Computed values

formula	case	method	Seebeck coefficient at 300 K and a carrier concentration of 1e+18 cm⁻³ [uV/K]	Seebeck coefficient at 300 K and a carrier concentration of 1e+19 cm⁻³ [uV/K]	Seebeck coefficient at 300 K and a carrier concentration of 1e+20 cm⁻³ [uV/K]	Seebeck coefficient at 300 K and a carrier concentration of 1e+21 cm⁻³ [uV/K]
Ruddlesden–Popper Na₂La₂Ti₃O₁₀	p-type carriers	HSE06+SOC	739	541	348	173